We ran r2SCAN+U on CaLa$_2$FeO$_6$ (P-1, triclinic) and found that its Neel temperature is 3.7 K, its mean field temperature is 5.3 K, its Curie Weiss temperature is -3.7 K, its magnon bandwidth is 1.7 meV, its fastest magnon speed is 0.86 km/s and its slowest magnon speed is 0.26 km/s.